Pnma SrCaGe(100) covered by Pm-3m LaPd3(111) by r2SCAN+rVV10 => shortest nearest-neighbor distance across the interface 2.50 Å, interface dipole 1.51 eV
F-43m ScPtSb(110) covered by Fd-3m carbon(110) by r2SCAN+rVV10 => shortest nearest-neighbor distance across the interface 2.18 Å
Pm-3m strontium titanate (110) covered by Im-3m tungsten(110) by r2SCAN+rVV10 => shortest nearest-neighbor distance across the interface 2.02 Å, interface dipole 0.98 eV
Fm-3m Au(111) on Aea2 Si2CN4(100) by r2SCAN+rVV10 => shortest nearest-neighbor distance across the interface 2.20 Å, interface dipole -0.39 eV